DFT results

r²SCAN+DMFT at 600 K with a fixed double counting run on Co₆Fe₅Mn in Immm finished: spectral weight on magnetic ions normalised to the total at the poorer edge of the DMFT energy gap, assigned 0 if there is no gap or a broad band sets it = 0.00 %
r2SCAN run on Ba3Ag3Zn in Cmcm finished: ΔEf = -0.22 eV atom⁻¹
PBEsol run on VInO₄ in Cmcm, -0.8% uniaxial strain parallel to [100] finished: lowest optical-branch frequency at the BZ center (negative for an imaginary mode) = 101.9 cm-1, average high-frequency dielectric constant = 4.158, direction-averaged n(0) = 2.039
HSE06 run on Sc₂GeTe₄ in C2/m, substitutional Zr impurity at the Sc site finished: E(1+/0) - E_VBM = 0.80 eV, E_CBM - E(1+/0) = 0.00 eV
r²SCAN+rVV10 run on HgCsBr₃ in P3₁21 (remark: has imaginary modes) finished: softest phonon mode frequency (negative if unstable) = -9 cm-1, max. phonon frequency = 219 cm-1, highest zone-centre LO frequency = 219 cm-1
PBEsol run on BiCeTe in P4/nmm, (100)-plane biaxial strain: -3% (remark: doubtful) finished: mean density of states in a window of roughly ±0.2 eV centred on EF = 3.008 states/eV per atom
DD-RSH-CAM run on ZnCN₂ in I4̄2d, substitutional Cu impurity at the Zn site (remark: further charges may be stable) finished: photoluminescence linewidth at 300 K for recombination of a valence-band hole with the defect in charge state -1 = 0.72 eV
r2SCAN run on Al₂BaO₄ in Ama2 finished: elastic stiffness C11 = 169 GPa, elastic stiffness C12 = 73.9 GPa, elastic stiffness C13 = 40.4 GPa, elastic stiffness C22 = 169 GPa, elastic stiffness C23 = 67.9 GPa, elastic stiffness C33 = 132 GPa
r²SCAN+rVV10 run on C₁₆H₂₂STi in P1̄ finished: DOS-weighted average of E − E_VBM over occupied S 3p states = -1.97 eV
r2SCAN run on Pt₃Pd₄Nb₄ in C2/m finished: ε2^inter(3 eV) = 22, ε2^inter(5 eV) = 11
r2SCAN run on SrMg2PtGa in I4mm finished: absorption cross section per unit volume of a small sphere in water from 400 to 700 nm = 28 μm²/μm³, absorption cross section per unit volume of a small sphere in water from 700 to 1350 nm = 5.4 μm²/μm³
r²SCAN+rVV10 run on Bi₂Y₂O in C2/m finished: density of states at the Fermi level = 0.22 per eV per atom